Computed values

We ran PBEsol on Sn$_2$Ti$_6$O [Fm$\bar{3}$m] and found that its density of states within about 0.2 eV of the Fermi level is 1.237 states/eV per atom. When TiMn$_2$Ba$_3$O$_9$ [P6$_3$/mmc] is calculated with r2SCAN+U and HSE06, the strongest infrared line is 262 cm-1, the strongest infrared line's intensity is 6390 km/mol, the total infrared intensity is 22523 km/mol and the highest polar longitudinal frequency is 706 cm-1. When ZnInAsTe [R3m] is calculated with r2SCAN+rVV10, the nearest neighbours (Zn–As) is 2.42 Å, the nearest neighbours (In–As) is 2.62 Å and the nearest neighbours (Zn–Te) is 2.65 Å. We ran r2SCAN+rVV10 on C15H13ClNO2PSe [P-1] and found that its mean Bader basin volume (C) is 10.6 Å³, its mean Bader basin volume (H) is 6.5 Å³, its mean Bader basin volume (P) is 7.8 Å³, its mean Bader basin volume (O) is 16.4 Å³, its mean Bader basin volume (N) is 11.6 Å³ and its mean Bader basin volume (Se) is 39.2 Å³. When a (101) film of AgTi (about 14 Å thick, with Cd for the outermost Ag) is calculated with HSE06, the work function is 4.07 eV. When La6Zn5Sn [Cmmm] is calculated with r2SCAN, the unscreened plasma energy of free electrons is 2.61 eV, the least unscreened plasma energy over polarisations is 2.50 eV, the lowest plasmon is 11.83 eV, the plasmonic quality −ε1/ε2 at 633 nm is 0.23, the sunlight absorbed by an opaque piece is 40 % and the daylight through a 10 nm film is 23 %. When CuBiSrOSe$_2$ [P2$_1$/m] is calculated with r2SCAN shifted to the HSE06 gap with spin–orbit coupling, the refractive index at long wavelengths is 3.06, the electronic permittivity is 9.34, the refractive index at 589 nm is 3.56, the birefringence at long wavelengths is 0.892, the birefringence at 589 nm is 1.641 and the onset of direct absorption at 1 per μm is 1.58 eV. When cubic CdTe(100) deposited on chalcopyrite AgInTe$_2$(001), lattice match 2 is calculated with r2SCAN+rVV10 with HSE06 band edges (remark: not checked against measurements), the valence offset (film less substrate) is -0.35 eV and the conduction offset (film less substrate) is 0.15 eV. When Tl$_2$BeGeTe$_4$ [I$\bar{4}$2m] (I-42m order with 100% unlike pairs) is calculated with HSE06, the calculated band gap is 0.91 eV. When thortveitite-type manganese(II) pyroarsenate is calculated with PBEsol+SOC (remark: not the ground state), the largest spin moment on one atom is 4.462 μB and the largest orbital moment on one atom, in size is 0.001 μB. When an oxygen monovacancy in strontium stannate [Cmcm] (site 4c at 0 0.93 0.25) is calculated with DD-RSH-CAM (remark: further charges may be stable), the transition level above valence band (+2/+1) is 3.91 eV, the transition level below conduction band (+2/+1) is 1.56 eV, the transition level above valence band (+1/0) is 3.99 eV, the transition level below conduction band (+1/0) is 1.48 eV, the transition level above valence band (0/-2) is 5.13 eV and the transition level below conduction band (0/-2) is 0.34 eV. When electrons in MgCaGe [Pnma] is calculated with HSE06 with spin–orbit coupling, the Seebeck coefficient at 600 K (doping 1e+19 per cm³) is -327 μV/K, the Seebeck coefficient at 600 K (doping 1e+20 per cm³) is -229 μV/K and the Seebeck coefficient at 600 K (doping 1e+21 per cm³) is -93 μV/K. When holes in ErHCl [R$\bar{3}$m] is calculated with HSE06, the Seebeck coefficient at 900 K (doping 1e+18 per cm³) is -33 μV/K, the Seebeck coefficient at 900 K (doping 1e+19 per cm³) is -32 μV/K, the Seebeck coefficient at 900 K (doping 1e+20 per cm³) is -28 μV/K and the Seebeck coefficient at 900 K (doping 1e+21 per cm³) is 16 μV/K. When ordered Mn$_8$Sn$_{0.5}$Ge$_{0.5}$ [C2/m] (+3.6% uniaxial strain along [010]) is calculated with PBEsol, the energy relative to the unstrained cell is 10.36 meV/atom and the uniaxial stress, positive in tension is 8.033 GPa. When ZnAg$_4$Mg$_2$Ba [R$\bar{3}$m] is calculated with r2SCAN, the interband ε2 (3 eV) is 5.1 and the interband ε2 (5 eV) is 2.9. When C$_5$H$_{10}$N$_2$O$_8$Zn [P$\bar{1}$] is calculated with r2SCAN+rVV10, the electrons per atom (filled shells, N 2p) is 3.4, the band centre from the valence band top (filled shells, N 2p) is -4.71 eV, the electrons per atom (filled shells, H 1s) is 0.4, the band centre from the valence band top (filled shells, H 1s) is -6.66 eV, the electrons per atom (filled shells, Zn 3d) is 10 and the band centre from the valence band top (filled shells, Zn 3d) is -3.37 eV. We ran r2SCAN on Mo$_2$Ta$_6$Ti [C2/m] (remark: metallic, and in good metals electrons carry most of the heat) and found that its bulk over shear modulus is 2.83, its longitudinal sound speed is 4.56 km/s, its transverse sound speed is 2.24 km/s, its mean sound speed is 2.51 km/s, its Debye temperature is 289 K and its minimum lattice thermal conductivity is 0.75 W/(m K). When CoAlW2O8 [P-1] is calculated with r2SCAN+U, the electron density of states mass is 8.5 m_e, the effective density of conduction states at 300 K is 6.2e+20 per cm³, the distance to the next conduction band of its spin is 0.06 eV, the hole mass is 11 m_e, the hole density of states mass is 8.1 m_e and the effective density of valence states at 300 K is 5.7e+20 per cm³. We ran r2SCAN on Tl$_2$ZnCl$_2$ [I4/mmm] and found that its calculated band gap is 2.55 eV. We ran r2SCAN on ordered Ba$_{0.5}$Sr$_{0.5}$In$_3$ [P$\bar{6}$m2] and found that its electrons per atom (filled shells, Ba 5p) is 5.9, its band centre from the Fermi level (filled shells, Ba 5p) is -13.58 eV, its electrons per atom (filled shells, In 5s) is 1.3, its band centre from the Fermi level (filled shells, In 5s) is -4.78 eV, its electrons per atom (filled shells, In 5p) is 2.1 and its band centre from the Fermi level (filled shells, In 5p) is -2.39 eV. We ran r2SCAN on Pt$_8$RhV$_2$ [C2/m] and found that its mean Bader charge (V) is 1.38 e, its mean Bader charge (Rh) is 0.21 e and its mean Bader charge (Pt) is -0.37 e. We ran r2SCAN on AlCoBeO$_4$ [Pnma] and found that its calculated band gap is 2.48 eV. We ran r2SCAN+rVV10 on AuLa$_2$Te [Cmcm] and found that its resistivity times mean free path along worst axis is 39.0 ×10⁻¹⁶ Ω m². We ran r2SCAN+rVV10 on In$_2$(C$_2$O$_4$)(SeO$_3$)$_2$·4H$_2$O [P$\bar{1}$] and found that its energy above hull is 37 meV/atom, its cohesive energy is 4.24 eV/atom and its density is 3.63 g/cm³. We ran PBEsol on ordered Mg$_{0.5}$Hg$_{0.5}$SiAs$_2$ [Fmm2] and found that its energy relative to the I-4 order is 82.03 meV/atom. When VCrRbCl$_6$ [P$\bar{3}$1c] is calculated with PBEsol, the net moment is 0.67 μB/atom. We ran r2SCAN with spin-orbit coupling, self-consistent on IrCo$_3$FeTh [P$\bar{6}$m2] and found that its self-consistent anisotropy constant K in r2SCAN is 8.18 MJ/m³ and its self-consistent anisotropy energy per magnetic atom in r2SCAN is 1.180 meV. When CrB-type GaNd is calculated with r2SCAN, the hydrostatic bulk modulus is 59.7 GPa. We ran r2SCAN on V$_5$TiC$_3$ [C2/m] (remark: 37% if the elements aren't told apart) and found that its share of the equilibrium shape on its main form of face is 19 %. We ran r2SCAN on Rh$_2$PtNa$_2$O$_6$ [C2/m] and found that its electrons per atom (filled shells, Pt 5d) is 7.7, its band centre from the valence band top (filled shells, Pt 5d) is -4.20 eV, its electrons per atom (filled shells, Rh 4d) is 7.3, its band centre from the valence band top (filled shells, Rh 4d) is -2.25 eV, its electrons per atom (filled shells, O 2p) is 4.9 and its band centre from the valence band top (filled shells, O 2p) is -4.44 eV. We ran r2SCAN on PtIrCaGe$_2$ [P4/nmm] and found that its plasma frequency is 4.22 eV, its rms Fermi velocity is 5.85 ×10⁵ m/s, its resistivity times mean free path is 17.4 ×10⁻¹⁶ Ω m², its lowest plasma frequency is 2.93 eV, its highest plasma frequency is 4.74 eV and its resistivity times mean free path along best axis is 13.7 ×10⁻¹⁶ Ω m². We ran r2SCAN+rVV10 with HSE06 band edges on Sc on Zr's site in Sc3In3ZrSe8 [R-3m] (in the growth that favours it most) and found that its formation energy with Fermi level in mid gap is -0.15 eV.